DFT results

## CaNi [No. 62]
DFT-r2SCAN results
Vzz(Ca): -2.62 ×10²¹ V/m²
calcium electric field gradient (EFG) asymmetry parameter: 0.19
unsigned quadrupole coupling constant (QCC) of Ca: 2.58 MHz
highest-frequency Ca NQR line: 0.552 MHz
Vzz(Ni): 2.51 ×10²¹ V/m²
nickel electric field gradient (EFG) asymmetry parameter: 0.11

## ordered V3Ga0.5Al0.5 [No. 200]
DFT-r2SCAN results
theoretical density: 5.94 g/cm^3

## V3W2O12 [No. 60]
r2SCAN+U results
Fermi-level DOS projected onto V 3d orbitals (per eV per V atom): 0.37
Fermi-level DOS projected onto W 5d orbitals (per eV per W atom): 0.36
Fermi-level DOS projected onto O 2p orbitals (per eV per O atom): 0.050

## Mg8IrIn2 [No. 71]
DFT-r2SCAN results
C44: 26.8 GPa
C55: 17.7 GPa
C66: 48.0 GPa

## orthorhombic-I ZrO2 [No. 61], C atom occupying an O lattice site (CO), direct coordinates 0.0 0.02 0.74, Wyckoff symbol 8c
r2SCAN with HSE06 band edges results
E_ZPL (electron capture, initial charge +4): 2.72 eV
Franck-Condon shift dFC for capture of an electron by a center of charge +4: 1.21 eV
mean phonon energy ħω for electron capture at q = +4: 81 meV
HR factor S, lower limit (e⁻ capture, charge state +4): 15.0
classical ΔEb for nonradiative electron capture at charge +4: 0.48 eV
photoluminescence peak energy for radiative recombination of a conduction-band electron with the defect in charge state +4: 1.52 eV

## LaPt4Al3 [No. 166], (11-20) in-plane biaxial strain of +1.5%
rev-vdW-DF2 results
calculated E_gap: 0.00 eV

## MgAg2Ga8 [No. 12]
DFT-r2SCAN results
average Bader charge of Mg: 1.57 e
average Bader charge of Ag: -0.54 e
average Bader charge of Ga: -0.06 e

## Ni2Cu3Zn3 [No. 47]
DFT-r2SCAN results
ħω_p: 6.03 eV
square root of the mean-square Fermi velocity: 6.33 ×10⁵ m/s
product of electrical resistivity ρ and carrier mean free path λ: 9.62 ×10⁻¹⁶ Ω m²
minimum unscreened plasma frequency: 5.03 eV
maximum plasma frequency: 6.81 eV
ρλ product along the best axis: 8.38 ×10⁻¹⁶ Ω m²

## C6H6CrN4S2 [No. 19]
r2SCAN+rVV10 results
calculated minimum direct band gap: 1.56 eV

## C10H10N8Ni [P-1], (110) surface, ending in H over half a plane of C6H4N6, C, HN, C, H, Ni, H, N, CHN, H, CH, C3HN2, C3HN2, CH, H, CHN, N, H, Ni, H, C, HN, C, H, C6H4N6, H, C and N
r2SCAN+rVV10 results
surface formation energy: 0.30 J/m²

## Ba7Ge(BO3)6 [No. 148]
DFT-r2SCAN results
number of electrons in occupied 5p states per Ba atom: 5.9
occupied Ba 5p band centre relative to the VBM: -10.42 eV
number of electrons in occupied 4s states per Ge atom: 0.6
occupied Ge 4s band centre relative to the VBM: -8.84 eV
number of electrons in occupied 4p states per Ge atom: 1.1
occupied Ge 4p band centre relative to the VBM: -5.88 eV

## CaIn2As2O7 [R32]
DFT-PBEsol results
orientationally averaged electronic relative permittivity εr,∞: 3.529
n∞ (orientational average): 1.879